HSE predicts that TaV2S6 (space group R-3) (remark: doubtful: it includes the strain energy of another functional's geometry) has a ΔHf of -1.08 eV/atom.

mBEEF predicts that Rb2TlAsO4 (space group Imm2) has a ΔHf of -1.70 eV/atom.